r2SCAN+D4 predicts that GaAlTeSe in Fmmm has a cell volume V of 855.4 Å³ and a number of formula units Z of 8. DFT (PBE) gives Be3BN3 in P63cm a cell volume V (14 atoms) of 99.12 Å³ and a volume per atom of 7.080 Å³. r2SCAN+rVV10 predicts that Sn5Sb4Te in Immm has a cell volume V (20 atoms) of 578.0 Å³. SCAN gives YInN2 in R-3m a cell volume V (hexagonal axes, Z = 3) of 162.9 Å³.